DFT results

SnZrO₃ (tin zirconium oxide) [No. 148]
functional: DFT-LDA
hole mass (harmonic mean over directions): 0.569 m_e

alpha-Rh₂O₃, 600 K
functional: DFT (r2SCAN)
cubic forces at classical thermal displacements percent of harmonic: 16
four phonon percent of heat carrying phonons scattering: 5
tunnelling percent of conductivity: 1

intermetallic Hf₄Ru₅Ga [No. 123]
functional: DFT (r2SCAN)
states at the Fermi level: 0.19 per eV per atom

Ta₃MoSe₈ (tantalum molybdenum selenide) [No. 44]
functional: r2SCAN+D3(BJ)
density of states within about 0.4 eV of the Fermi level: 0.557 states/eV per atom

Ga3AlN4 [Pmn21]
functional: DFT (r2SCAN)
shear modulus: 118 GPa
Young's modulus: 297 GPa

BaBiBSe₄ [No. 12]
functional: r2SCAN+rVV10 shifted to the HSE06 gap
refractive index at 589 nm (at 39° from a): 2.68
refractive index at 589 nm (at 28° from c): 3.11
refractive index at 589 nm (along b): 3.60

(110) intermetallic TiRh₅Ga₄ surface [No. 123], 8.3 Å thick film
functional: DFT (PBEsol)
surface energy: 1.70 J/m2

intermetallic SrLaAgZn [No. 216]
functional: DFT (r2SCAN)
plasma frequency: 4.09 eV
rms Fermi velocity: 4.89 ×10⁵ m/s
resistivity times mean free path: 15.5 ×10⁻¹⁶ Ω m²

(100) intermetallic BaIr₂In₅ surface [No. 71], 4.3 Å thick film
functional: hybrid DFT (HSE06)
remark: doubtful: it includes the strain energy of another functional's geometry
surface energy: 0.83 J/m2

Fe₇Sb₁₀O₁₈Cl₈ [No. 2]
functional: r2SCAN+U+rVV10
magnetisation: 0.061 T

Y5CuSe4 [C2/m]
functional: DFT (r2SCAN)
interband ε2 (0.5 eV): 50
interband ε2 (0.75 eV): 39
interband ε2 (1 eV): 28
interband ε2 (1.25 eV): 18
interband ε2 (1.5 eV): 11
interband ε2 (2 eV): 7.0

GaSe₂ (gallium selenide) [No. 1]
functional: r2SCAN+rVV10
energy above hull: 82 meV/atom
cohesive energy: 3.31 eV/atom
density: 5.08 g/cm³

ZnInAsTe [No. 160], electron carriers
functional: r2SCAN+SOC
remark: The undoped crystal's own electrons and holes change the coefficient by 10 μV/K or more up to 10¹⁸ per cm³ at 900 K, and the second set's often at heavier doping and lower temperature too. Those values hang on the gap, and on giving electrons and holes the same relaxation time. r2SCAN usually makes a gap too narrow. HSE06 gives these bands a gap of 0.81 eV
highest power factor over relaxation time (with a coefficient of at least 100 microvolt per K, 900 K): 4.7 ×10¹⁰ W/(m K² s)

Be₂Mg₃Se₂Te₃ [No. 160], (0001) biaxial strain, ε = -1%
functional: hybrid DFT (HSE06)
mean electron effective mass: 0.24 m_e

CaRh₂IrC (calcium rhodium iridium carbide) [No. 123]
functional: DFT (r2SCAN)
field gradient Vzz (Ca): 0.90 ×10²¹ V/m²
field gradient's asymmetry (Ca): 0.00
quadrupole coupling size (Ca): 0.888 MHz
highest NQR line (Ca): 0.190 MHz

Ca2Pd6Sb3 [P-62m]
functional: DFT (r2SCAN)
states at the Fermi level: 0.27 per eV per atom

C28H24CoN6O8 [P-1]
functional: r2SCAN+rVV10
mean Bader charge (N): -1.31 e
mean Bader charge (H): 0.26 e
mean Bader charge (Co): 1.43 e
mean Bader charge (C): 0.37 e
mean Bader charge (O): -1.26 e

Cmcm YBO3(100) on P42/mnm MgF2(110)
functional: r2SCAN+rVV10
work of separation: 1.18 J/m²
shortest distance across: 2.10 Å
interface dipole: -1.65 eV

Cr₂GaC (chromium gallium carbide) [No. 166], V_Ga⁰ defect, calculated in a cell of 28 atoms
functional: PBEsol+DMFT
largest lasting moment of a d shell in the paramagnet: 0.585 μB
largest instantaneous moment of a d shell: 2.013 μB

A-site-ordered perovskite NaCu₃Ru₄O₁₂
functional: DFT (r2SCAN)
remark: without LO-TO splitting
highest zone-center phonon frequency: 615 cm-1

intermetallic Y₂Co₂Zn [No. 71]
functional: DFT (r2SCAN)
electrons per atom (filled shells, Y 4d): 2.3
band centre from the Fermi level (filled shells, Y 4d): -1.99 eV
electrons per atom (filled shells, Co 3d): 7.9
band centre from the Fermi level (filled shells, Co 3d): -2.02 eV
electrons per atom (filled shells, Zn 3d): 9.9
band centre from the Fermi level (filled shells, Zn 3d): -7.30 eV

amorphous Ti₀.₃Ga₀.₂₉Ge₀.₂₁Si₀.₂O₁.₈₅₅
functional: r2SCAN+rVV10
remark: a learned potential made the glass
density: 3.736 g/cm³
Young's modulus: 78.275 GPa
mean coordination of the cations: 4.514
mean bond length: 1.817 Å
formation energy: -2.506 eV/atom

(110) intermetallic MgSnBi₂ surface [No. 122], 7.1 Å thick film
functional: MACE-MPA-0 (machine-learned potential)
surface energy: 0.24 J/m2

KPb₂(CO₃)₂F [No. 194]
functional: r2SCAN+rVV10
field gradient Vzz (K): -2.74 ×10²¹ V/m²
field gradient's asymmetry (K): 0.00
quadrupole coupling size (K): 3.99 MHz
highest NQR line (K): 2.00 MHz
field gradient Vzz (Pb): 5.43 ×10²¹ V/m²
field gradient's asymmetry (Pb): 0.00

K₂Cu₂ThS₄ (potassium copper thorium sulfide) [No. 12], electron carriers
functional: HSE06+SOC
Seebeck coefficient at 300 K (doping 1e+18 per cm³): -547 μV/K
Seebeck coefficient at 300 K (doping 1e+19 per cm³): -350 μV/K
Seebeck coefficient at 300 K (doping 1e+20 per cm³): -158 μV/K
Seebeck coefficient at 300 K (doping 1e+21 per cm³): -26 μV/K

intermetallic MoRu₂Zn [No. 225]
functional: DFT (r2SCAN)
interband ε2 (3 eV): 44
interband ε2 (5 eV): 11

Mg₂InSbN₄ [No. 31]
functional: DD-RSH-CAM
calculated band gap: 2.56 eV

intermetallic Fe₄Pt₅Cu [No. 123]
functional: r2SCAN+SOC
orbital moments (spins along c, Cu): -0.001 μB

Pbcn W₂C (101)/P6₃mc InN (0001)A
functional: r2SCAN+rVV10 with HSE06 band edges
remark: this method failed a lab check: a barrier's change between two metals on one substrate
electron barrier: -0.79 eV
hole barrier: 1.47 eV

N₂O₄ [No. 2]
functional: r2SCAN+SOC
valence spin splitting: 0.00 meV
valence spin splitting coefficient α: 0.00 eV Å
conduction spin splitting: 0.00 meV
conduction spin splitting coefficient α: 0.00 eV Å

C6H14AgClN2O4 [P21/m]
functional: r2SCAN and r2SCAN+rVV10
highest polar longitudinal frequency: 3480 cm-1

CuAuZnSiSe₄ [No. 82]
functional: hybrid DFT (HSE06)
calculated smallest direct gap: 1.425 eV
hole mass (harmonic mean over directions): 0.291 m_e